Compound	Symmetry	Theory	Result
Ba3Zr3Sn2C2	No. 115	PBEsol	unit-cell volume (10 atoms) 248.5 Å³
In2GaP3	No. 156	PET-MAD-S 1.6 (machine-learned potential)	unit-cell volume 143.3 Å³; number of formula units Z 1; volume per atom 23.88 Å³
Hf3SnO8	No. 123	PBE	unit-cell volume 133.5 Å³; number of atoms in the cell 12
Ti3RhH4	No. 123	r²SCAN	unit-cell volume (8 atoms) 71.92 Å³
InSiTe3	No. 12	rVV10	unit-cell volume (Z = 4) 653.5 Å³; volume per atom 32.68 Å³
BAlN2	No. 166	r²SCAN	unit-cell volume (hexagonal axes, 12 atoms) 81.40 Å³; volume per atom 6.783 Å³
vanadium digermanide	No. 180	PET-MAD-S 1.6 (machine-learned potential)	unit-cell volume (9 atoms) 128.6 Å³; volume per atom 14.29 Å³
cubic Laves phase LaRh2	-	PBE	unit-cell volume (Z = 8) 457.5 Å³; volume per atom 19.06 Å³